MgAu(SeO3)2 (C2/m) by r²SCAN and HSE06 => frequency of the most intense IR-active phonon 596 cm⁻¹, integrated intensity of the strongest infrared absorption band 2363 km/mol, total intensity of the IR-active modes 5911 km/mol, largest ωLO among the polar modes 959 cm⁻¹
CaTe3O8 (C2/c) by r²SCAN => frequency of the most intense IR-active phonon 586 cm⁻¹, integrated intensity of the strongest infrared absorption band 1326 km/mol, total intensity of the IR-active modes 11332 km/mol, largest ωLO among the polar modes 762 cm⁻¹
Ba3B2S6 (C2/c) by r²SCAN+rVV10 and r²SCAN => frequency of the most intense IR-active phonon 846 cm⁻¹, integrated intensity of the strongest infrared absorption band 978 km/mol, total intensity of the IR-active modes 4179 km/mol, largest ωLO among the polar modes 873 cm⁻¹
Zn2Si2SbAs3 (C2) by r²SCAN => frequency of the most intense IR-active phonon 383 cm⁻¹, integrated intensity of the strongest infrared absorption band 296 km/mol, total intensity of the IR-active modes 1308 km/mol, largest ωLO among the polar modes 392 cm⁻¹
AgCd2AlS4 (I-42m) by r²SCAN => frequency of the most intense IR-active phonon 429 cm⁻¹, integrated intensity of the strongest infrared absorption band 924 km/mol, total intensity of the IR-active modes 2554 km/mol, largest ωLO among the polar modes 459 cm⁻¹
AgGa2AsSe2 (I-4m2) by r²SCAN+rVV10 and r²SCAN => frequency of the most intense IR-active phonon 219 cm⁻¹, integrated intensity of the strongest infrared absorption band 411 km/mol, total intensity of the IR-active modes 986 km/mol, largest ωLO among the polar modes 288 cm⁻¹
Ca3Ge(SO4)2(OH)6·3H2O (P63/mmc) by r²SCAN => frequency of the most intense IR-active phonon 3558 cm⁻¹, integrated intensity of the strongest infrared absorption band 5660 km/mol, total intensity of the IR-active modes 25556 km/mol, largest ωLO among the polar modes 3623 cm⁻¹
Mg2Ti3O8 (C2/m) by r²SCAN => frequency of the most intense IR-active phonon 200 cm⁻¹, integrated intensity of the strongest infrared absorption band 3301 km/mol, total intensity of the IR-active modes 16645 km/mol, largest ωLO among the polar modes 773 cm⁻¹
Cs4FeO3 (P-1) by r²SCAN+U+rVV10 and HSE06 => frequency of the most intense IR-active phonon 519 cm⁻¹, integrated intensity of the strongest infrared absorption band 617 km/mol, total intensity of the IR-active modes 2957 km/mol, largest ωLO among the polar modes 596 cm⁻¹
CuPS4 (C2/c) by r²SCAN+rVV10 and r²SCAN => frequency of the most intense IR-active phonon 598 cm⁻¹, integrated intensity of the strongest infrared absorption band 1009 km/mol, total intensity of the IR-active modes 1871 km/mol, largest ωLO among the polar modes 631 cm⁻¹
perovskite GdCrO3 by r²SCAN+U and HSE06 => frequency of the most intense IR-active phonon 393 cm⁻¹, integrated intensity of the strongest infrared absorption band 715 km/mol, total intensity of the IR-active modes 4577 km/mol, largest ωLO among the polar modes 713 cm⁻¹
Rb2CrCl5·H2O (Pnma) by r²SCAN+U and HSE06 => frequency of the most intense IR-active phonon 3519 cm⁻¹, integrated intensity of the strongest infrared absorption band 2577 km/mol, total intensity of the IR-active modes 5465 km/mol, largest ωLO among the polar modes 3546 cm⁻¹
NaInSe2 (R-3m) by r²SCAN => frequency of the most intense IR-active phonon 132 cm⁻¹, integrated intensity of the strongest infrared absorption band 658 km/mol, total intensity of the IR-active modes 989 km/mol, largest ωLO among the polar modes 223 cm⁻¹
Er2Cu2O5 (Pna21) by r²SCAN and HSE06 => frequency of the most intense IR-active phonon 421 cm⁻¹, integrated intensity of the strongest infrared absorption band 1379 km/mol, total intensity of the IR-active modes 5552 km/mol, largest ωLO among the polar modes 647 cm⁻¹
Ho2ZnS4 (Pnma) by r²SCAN => frequency of the most intense IR-active phonon 202 cm⁻¹, integrated intensity of the strongest infrared absorption band 651 km/mol, total intensity of the IR-active modes 3065 km/mol, largest ωLO among the polar modes 368 cm⁻¹
Ba6Ru2ON6 (R-3) by PBEsol+U => frequency of the most intense IR-active phonon 687 cm⁻¹, integrated intensity of the strongest infrared absorption band 4684 km/mol, total intensity of the IR-active modes 9831 km/mol, largest ωLO among the polar modes 752 cm⁻¹